Simulation summary

When Mg₂Rh₄AlSi (space group P4/mmm) is calculated with r2SCAN meta-GGA, the reflectivity at 450 nm is 51 %, the reflectivity at 550 nm is 51 %, the reflectivity at 633 nm is 53 % and the reflectivity at 650 nm is 54 %.
We ran r2SCAN meta-GGA on Ti₂FePd (space group P4/mmm) and found that its reflectivity at 450 nm is 47 %, its reflectivity at 550 nm is 49 %, its reflectivity at 633 nm is 52 % and its reflectivity at 650 nm is 52 %.
When BaIrSb₂ (space group Cmcm) is calculated with r2SCAN+rVV10, the reflectivity at 450 nm is 44 %, the reflectivity at 550 nm is 44 %, the reflectivity at 633 nm is 42 % and the reflectivity at 650 nm is 42 %.
When La₂PtZn₄Ga₃ (space group P-4m2) is calculated with r2SCAN meta-GGA, the reflectivity at 450 nm is 52 %, the reflectivity at 550 nm is 58 %, the reflectivity at 633 nm is 58 % and the reflectivity at 650 nm is 58 %.
We ran r2SCAN meta-GGA on Nb₂RuAu (space group P4/mmm) and found that its reflectivity at 450 nm is 57 %, its reflectivity at 550 nm is 62 %, its reflectivity at 633 nm is 63 % and its reflectivity at 650 nm is 63 %.
When ZrRhGa5 (space group P4/mmm) is calculated with r2SCAN meta-GGA, the reflectivity at 450 nm is 51 %, the reflectivity at 550 nm is 51 %, the reflectivity at 633 nm is 53 % and the reflectivity at 650 nm is 52 %.
When CsPaPt₂Sb₂ (space group P-3m1) is calculated with r2SCAN+rVV10, the reflectivity at 450 nm is 35 %, the reflectivity at 550 nm is 40 %, the reflectivity at 633 nm is 40 % and the reflectivity at 650 nm is 39 %.
We ran r2SCAN meta-GGA on Sr2Cu3Ga5 (space group Ibam) and found that its reflectivity at 450 nm is 53 %, its reflectivity at 550 nm is 68 %, its reflectivity at 633 nm is 69 % and its reflectivity at 650 nm is 69 %.
We ran r2SCAN meta-GGA on DyRh₃B₂ (space group P6/mmm) and found that its reflectivity at 450 nm is 47 %, its reflectivity at 550 nm is 53 %, its reflectivity at 633 nm is 58 % and its reflectivity at 650 nm is 59 %.
When Ag₂ZnAl₂ (space group C2/c) is calculated with r2SCAN meta-GGA, the reflectivity at 450 nm is 76 %, the reflectivity at 550 nm is 73 %, the reflectivity at 633 nm is 71 % and the reflectivity at 650 nm is 71 %.
We ran r2SCAN+rVV10 on SrZn₃Sb₃ (space group R-3) and found that its reflectivity at 450 nm is 41 %, its reflectivity at 550 nm is 31 %, its reflectivity at 633 nm is 28 % and its reflectivity at 650 nm is 28 %.
We ran r2SCAN meta-GGA on TiW₂ (space group I4/mmm) and found that its reflectivity at 450 nm is 54 %, its reflectivity at 550 nm is 55 %, its reflectivity at 633 nm is 57 % and its reflectivity at 650 nm is 58 %.
We ran r2SCAN meta-GGA on SrMg2Ni2 (space group I4/mmm) and found that its reflectivity at 450 nm is 65 %, its reflectivity at 550 nm is 63 %, its reflectivity at 633 nm is 63 % and its reflectivity at 650 nm is 63 %.
When NbMn₄Zn (space group F-43m) is calculated with r2SCAN meta-GGA, the reflectivity at 450 nm is 58 %, the reflectivity at 550 nm is 63 %, the reflectivity at 633 nm is 65 % and the reflectivity at 650 nm is 65 %.
We ran r2SCAN+rVV10 on Bi (space group Cmmm) and found that its reflectivity at 450 nm is 96 %, its reflectivity at 550 nm is 96 %, its reflectivity at 633 nm is 96 % and its reflectivity at 650 nm is 96 %.
We ran r2SCAN meta-GGA on Nb₅As₃ (space group Pnma) and found that its reflectivity at 450 nm is 51 %, its reflectivity at 550 nm is 54 %, its reflectivity at 633 nm is 55 % and its reflectivity at 650 nm is 56 %.
When LaPdAg₂In₄ (space group R-3m) is calculated with r2SCAN meta-GGA, the reflectivity at 450 nm is 57 %, the reflectivity at 550 nm is 58 %, the reflectivity at 633 nm is 60 % and the reflectivity at 650 nm is 59 %.
We ran r2SCAN meta-GGA on YSc₄Ni₅ (space group P4/mmm) and found that its reflectivity at 450 nm is 38 %, its reflectivity at 550 nm is 36 %, its reflectivity at 633 nm is 43 % and its reflectivity at 650 nm is 46 %.
When Ag₈Zn₃In₂ (space group P2/m) is calculated with r2SCAN meta-GGA, the reflectivity at 450 nm is 77 %, the reflectivity at 550 nm is 78 %, the reflectivity at 633 nm is 79 % and the reflectivity at 650 nm is 79 %.
We ran r2SCAN meta-GGA on YMgPd (space group P-62m) and found that its reflectivity at 450 nm is 45 %, its reflectivity at 550 nm is 62 %, its reflectivity at 633 nm is 62 % and its reflectivity at 650 nm is 63 %.
When BaRhIn₅ (space group P4/mmm) is calculated with r2SCAN meta-GGA, the reflectivity at 450 nm is 56 %, the reflectivity at 550 nm is 65 %, the reflectivity at 633 nm is 70 % and the reflectivity at 650 nm is 70 %.
We ran r2SCAN meta-GGA on ordered TiIrCuGa₀.₅Al₀.₅ (space group P-4m2) and found that its reflectivity at 450 nm is 43 %, its reflectivity at 550 nm is 51 %, its reflectivity at 633 nm is 54 % and its reflectivity at 650 nm is 55 %.
When Zr₄AuZn (space group P4/mmm) is calculated with r2SCAN meta-GGA, the reflectivity at 450 nm is 59 %, the reflectivity at 550 nm is 56 %, the reflectivity at 633 nm is 56 % and the reflectivity at 650 nm is 57 %.
We ran r2SCAN meta-GGA on Er₆Zn₂₃ (space group Fm-3m) and found that its reflectivity at 450 nm is 59 %, its reflectivity at 550 nm is 60 %, its reflectivity at 633 nm is 61 % and its reflectivity at 650 nm is 61 %.